Computed values

Task: estimate the optB88-vdW result for the lanthanum manganese antimonide La$_3$MnSb (space group #99).
Answer: lowest optical phonon at the zone centre (negative if imaginary) -94.94 cm⁻¹

Task: estimate the rVV10 result for the silver gold sulfide AgAuS (space group #11) ((100) biaxial strain, ε = +2%).
Answer: lowest optical phonon at the zone centre (negative if imaginary) 13.55 cm⁻¹

Q: What does r2SCAN give for Sr6CaSn(BO3)6 (space group R-3)?
A: The isochoric specific heat at 298 K is 0.523 J/(g K).

Q: What does HISS+SOC give for Pt2 S1 Se5 Zr1 (space group #156) (under uniaxial strain of +2.25% in the [0001] direction, other dimensions fixed)?
A: The computed band gap is 0.28 eV.

Task: estimate the r2SCAN result for the titanium iron arsenide Ti$_{10}$FeAs$_5$ (space group #97).
Answer: largest spin moment within a sphere 1.94 μB

Q: What does r2SCAN give for intermetallic TaGa (space group #63)?
A: The states at Fermi level with spin-orbit coupling is 0.20 per eV per atom.

Task: estimate the r2SCAN result for Y4AsSe3 (space group I4/mmm).
Answer: elastic constant (C11) 205 GPa, elastic constant (C12) 24.5 GPa, elastic constant (C13) 24.3 GPa, elastic constant (C33) 188 GPa, elastic constant (C44) 28.1 GPa and elastic constant (C66) 28.1 GPa

Q: What does r2SCAN give for ordered CuGa$_{0.5}$Al$_{0.5}$O$_2$ (space group #164)?
A: The rms displacement at 298 K (Cu, c) is 0.056 Å, the rms displacement at 298 K (Cu, perpendicular to c) is 0.105 Å, the rms displacement at 298 K (Ga, c) is 0.069 Å, the rms displacement at 298 K (Ga, perpendicular to c) is 0.056 Å, the rms displacement at 298 K (Al, c) is 0.065 Å and the rms displacement at 298 K (Al, perpendicular to c) is 0.058 Å.

Q: What does r2SCAN give for intermetallic Ag$_2$Au (space group #71)?
A: The absorption of a small sphere in water (400 to 700 nm) is 44 μm²/μm³ and the absorption of a small sphere in water (700 to 1350 nm) is 0.84 μm²/μm³.

Task: estimate the r2SCAN result for skutterudite PrRu4Sb12.
Answer: nearest neighbours (Ru–Sb) 2.63 Å and nearest neighbours (Pr–Sb) 3.51 Å

Task: estimate the r2SCAN result for Ag5 F2 S4 V1 (space group #38).
Answer: elastic constant (C11) 72.3 GPa, elastic constant (C12) 49.9 GPa, elastic constant (C13) 45.4 GPa, elastic constant (C22) 83.9 GPa, elastic constant (C23) 59.5 GPa and elastic constant (C33) 70.1 GPa

Q: What does PBE0 give for the vanadium carbide V$_2$C (space group #60)?
A: The Debye temperature is 752 K.
As measured, VC0.5 (alloy, orthorhombic, Pbcn) has a Debye temperature of 490 K (calorimetric).